DFT results

According to HSE06+SOC, ordered Hg0.5Zn0.5Se [I-42d, #122] has a carrier concentration n = p in the undoped material at 600 K of 1.4e+15 per cm³ and a carrier concentration n = p in the undoped material at 900 K of 5.7e+16 per cm³.
According to HSE06+SOC, Y2ZnS4 [Fd-3m] has a carrier concentration n = p in the undoped material at 900 K of 2.6e+15 per cm³.
At the HSE06+SOC level, La4N2Te2S [C2/m, #12] shows a carrier concentration n = p in the undoped material at 600 K of 2e+15 per cm³ and a carrier concentration n = p in the undoped material at 900 K of 1.4e+17 per cm³.
At the r2SCAN+SOC level, ZnSiAsP [I2_12_12_1, #24] shows a carrier concentration n = p in the undoped material at 900 K of 1.5e+16 per cm³.
According to r2SCAN+SOC, the copper platinum rhodium sulfide CuPtRhS4 [Imma, #74] (remark: The undoped crystal's own electrons and holes change the coefficient by 10 μV/K or more up to 10¹⁹ per cm³ at 600 K and up to 10²⁰ at 900 K, and the second set's often at heavier doping and lower temperature too. Those values, of which some even have their sign reversed, hang on the gap, and on giving electrons and holes the same relaxation time. r2SCAN usually makes a gap too narrow. HSE06 gives these bands a gap of 1.32 eV) has a carrier concentration n = p in the undoped material at 600 K of 6.8e+17 per cm³ and a carrier concentration n = p in the undoped material at 900 K of 1.1e+19 per cm³.
According to r2SCAN+SOC, CdIn4P4Se [R3m, #160] (remark: The undoped crystal's own electrons and holes change the coefficient by 10 μV/K or more up to 10¹⁸ per cm³ at 900 K, and the second set's often at heavier doping and lower temperature too. Those values hang on the gap, and on giving electrons and holes the same relaxation time. r2SCAN usually makes a gap too narrow. HSE06 gives these bands a gap of 1.24 eV) has a carrier concentration n = p in the undoped material at 600 K of 2.1e+15 per cm³ and a carrier concentration n = p in the undoped material at 900 K of 7.4e+16 per cm³.
At the HSE06+SOC level, SrAg2GeSeS3 [P1] shows a carrier concentration n = p in the undoped material at 600 K of 8.4e+13 per cm³ and a carrier concentration n = p in the undoped material at 900 K of 9.7e+15 per cm³.
According to r2SCAN+SOC, RhBO3 [R-3c, #167] (remark: The undoped crystal's own electrons and holes change the coefficient by 10 μV/K or more up to 10¹⁸ per cm³ at 900 K, and the second set's often at heavier doping and lower temperature too. Those values hang on the gap, and on giving electrons and holes the same relaxation time. r2SCAN usually makes a gap too narrow. HSE06 gives these bands a gap of 3.13 eV) has a carrier concentration n = p in the undoped material at 900 K of 1.3e+17 per cm³.
At the HSE06+SOC level, ZnSnP2 (zinc tin phosphide) [P-4m2, #115] shows a carrier concentration n = p in the undoped material at 600 K of 1.3e+14 per cm³ and a carrier concentration n = p in the undoped material at 900 K of 1.7e+16 per cm³.
At the r2SCAN+SOC level, Zn2SnGeN4 [Pmn2_1, #31] (remark: The undoped crystal's own electrons and holes change the coefficient by 10 μV/K or more up to 10¹⁸ per cm³ at 900 K, and the second set's often at heavier doping and lower temperature too. Those values hang on the gap, and on giving electrons and holes the same relaxation time. r2SCAN usually makes a gap too narrow. HSE06 gives these bands a gap of 1.94 eV) shows a carrier concentration n = p in the undoped material at 600 K of 1.1e+15 per cm³ and a carrier concentration n = p in the undoped material at 900 K of 6.4e+16 per cm³.
At the r2SCAN+SOC level, wurtzite BAs [P63mc] shows a carrier concentration n = p in the undoped material at 900 K of 2.7e+16 per cm³.
At the r2SCAN+SOC level, the strontium silver selenide SrAg2Se2 [P-3m1, #164] (remark: The undoped crystal's own electrons and holes change the coefficient by 10 μV/K or more up to 10¹⁸ per cm³ at 900 K, and the second set's often at heavier doping and lower temperature too. Those values hang on the gap, and on giving electrons and holes the same relaxation time. r2SCAN usually makes a gap too narrow. HSE06 gives these bands a gap of 1.39 eV) shows a carrier concentration n = p in the undoped material at 600 K of 2e+15 per cm³ and a carrier concentration n = p in the undoped material at 900 K of 9.2e+16 per cm³.
At the HSE06+SOC level, Ag2BeGeSe4 [I-4, #82] shows a carrier concentration n = p in the undoped material at 900 K of 1.3e+15 per cm³.
At the HSE06+SOC level, WMoSeS3 [P3m1] shows a carrier concentration n = p in the undoped material at 600 K of 1.8e+15 per cm³ and a carrier concentration n = p in the undoped material at 900 K of 1.1e+17 per cm³.
According to HSE06+SOC, Ca2ZnSbN [P4/mmm, #123] has a carrier concentration n = p in the undoped material at room temperature of 2.1e+20 per cm³, a carrier concentration n = p in the undoped material at 600 K of 2.2e+20 per cm³ and a carrier concentration n = p in the undoped material at 900 K of 2.5e+20 per cm³.
At the r2SCAN+SOC level, NaNiIO6 [P312, #149] (remark: The holes are so heavy that they may hop rather than move in bands, which the calculation assumes) shows a carrier concentration n = p in the undoped material at 900 K of 4.1e+16 per cm³.
At the r2SCAN+SOC level, Nd4O4Se3 [Amm2, #38] shows a carrier concentration n = p in the undoped material at 900 K of 3.6e+15 per cm³.
At the r2SCAN+SOC level, PtAu2F6 [P21/c] (remark: The undoped crystal's own electrons and holes change the coefficient by 10 μV/K or more up to 10¹⁹ per cm³ at 600 K and up to 10²⁰ at 900 K, and the second set's often at heavier doping and lower temperature too. Those values hang on the gap, and on giving electrons and holes the same relaxation time. r2SCAN usually makes a gap too narrow. HSE06 gives these bands a gap of 1.52 eV) shows a carrier concentration n = p in the undoped material at room temperature of 8.8e+14 per cm³, a carrier concentration n = p in the undoped material at 600 K of 1.3e+18 per cm³ and a carrier concentration n = p in the undoped material at 900 K of 1.8e+19 per cm³.
According to HSE06+SOC, the silver bismuth indium sulfide Ag4Bi3InS8 [R-3m, #166] has a carrier concentration n = p in the undoped material at room temperature of 1.8e+18 per cm³, a carrier concentration n = p in the undoped material at 600 K of 1e+19 per cm³ and a carrier concentration n = p in the undoped material at 900 K of 2.5e+19 per cm³.
At the r2SCAN+SOC level, Cu2CdSiTe2S2 [C2, #5] (remark: The undoped crystal's own electrons and holes change the coefficient by 10 μV/K or more up to 10¹⁸ per cm³ at 900 K, and the second set's often at heavier doping and lower temperature too. Those values hang on the gap, and on giving electrons and holes the same relaxation time. r2SCAN usually makes a gap too narrow. HSE06 gives these bands a gap of 1.55 eV) shows a carrier concentration n = p in the undoped material at 600 K of 1.9e+15 per cm³ and a carrier concentration n = p in the undoped material at 900 K of 1.1e+17 per cm³.
According to HSE06+SOC, ordered InSb0.5P0.5 [I-42d, #122] has a carrier concentration n = p in the undoped material at 600 K of 6.1e+15 per cm³ and a carrier concentration n = p in the undoped material at 900 K of 1.3e+17 per cm³.
According to r2SCAN+SOC, La4N2S3 [C2/m, #12] has a carrier concentration n = p in the undoped material at 900 K of 1.1e+16 per cm³.
At the HSE06+SOC level, BaTeS2 [Imm2] shows a carrier concentration n = p in the undoped material at 900 K of 4.3e+15 per cm³.
At the r2SCAN+SOC level, the rubidium platinum arsenide Rb2PtAs2 [Cmcm, #63] (remark: The undoped crystal's own electrons and holes change the coefficient by 10 μV/K or more up to 10¹⁹ per cm³ at 600 K and up to 10²⁰ at 900 K, and the second set's often at heavier doping and lower temperature too. Those values, of which some even have their sign reversed, hang on the gap, and on giving electrons and holes the same relaxation time. r2SCAN usually makes a gap too narrow) shows a carrier concentration n = p in the undoped material at room temperature of 1.9e+15 per cm³, a carrier concentration n = p in the undoped material at 600 K of 1.4e+18 per cm³ and a carrier concentration n = p in the undoped material at 900 K of 1.5e+19 per cm³.
According to HSE06+SOC, Y2SnTe4 [C2/m] has a carrier concentration n = p in the undoped material at 600 K of 2.7e+16 per cm³ and a carrier concentration n = p in the undoped material at 900 K of 6.8e+17 per cm³.
At the HSE06+SOC level, bowieite (rhodium(III) sulfide) shows a carrier concentration n = p in the undoped material at 600 K of 2.8e+15 per cm³ and a carrier concentration n = p in the undoped material at 900 K of 2.4e+17 per cm³.
According to HSE06+SOC, Ba3Sr3As4P2 [P-62m, #189] has a carrier concentration n = p in the undoped material at 600 K of 8.2e+15 per cm³ and a carrier concentration n = p in the undoped material at 900 K of 3.2e+17 per cm³.
According to HSE06+SOC, the mercury arsenide HgAs2 [P-3m1, #164] has a carrier concentration n = p in the undoped material at room temperature of 8.1e+16 per cm³, a carrier concentration n = p in the undoped material at 600 K of 3.1e+18 per cm³ and a carrier concentration n = p in the undoped material at 900 K of 1.3e+19 per cm³.
At the r2SCAN+SOC level, RhSbAs [P21/c] (remark: The undoped crystal's own electrons and holes change the coefficient by 10 μV/K or more up to 10¹⁹ per cm³ at 600 K and up to 10²⁰ at 900 K, and the second set's often at heavier doping and lower temperature too. Those values hang on the gap, and on giving electrons and holes the same relaxation time. r2SCAN usually makes a gap too narrow. HSE06 gives these bands a gap of 0.59 eV) shows a carrier concentration n = p in the undoped material at room temperature of 1.4e+16 per cm³, a carrier concentration n = p in the undoped material at 600 K of 2.3e+18 per cm³ and a carrier concentration n = p in the undoped material at 900 K of 1.9e+19 per cm³.
According to HSE06+SOC, stannite Cu2HgGeS4 [I-42m] has a carrier concentration n = p in the undoped material at 600 K of 5.4e+14 per cm³ and a carrier concentration n = p in the undoped material at 900 K of 4.1e+16 per cm³.
At the r2SCAN+SOC level, the barium calcium zinc antimonide BaCaZnSb2 [Cmc2_1, #36] (remark: The undoped crystal's own electrons and holes change the coefficient by 10 μV/K or more up to 10¹⁸ per cm³ at 300 K, up to 10¹⁹ at 600 K and up to 10¹⁹ at 900 K, and the second set's often at heavier doping and lower temperature too. Those values, of which some even have their sign reversed, hang on the gap, and on giving electrons and holes the same relaxation time. r2SCAN usually makes a gap too narrow. HSE06 gives these bands a gap of 0.36 eV) shows a carrier concentration n = p in the undoped material at room temperature of 1e+17 per cm³, a carrier concentration n = p in the undoped material at 600 K of 2.5e+18 per cm³ and a carrier concentration n = p in the undoped material at 900 K of 1e+19 per cm³.
According to HSE06+SOC, D024 HfPd3 [P63/mmc] has a carrier concentration n = p in the undoped material at room temperature of 1.3e+21 per cm³, a carrier concentration n = p in the undoped material at 600 K of 1.3e+21 per cm³ and a carrier concentration n = p in the undoped material at 900 K of 1.4e+21 per cm³.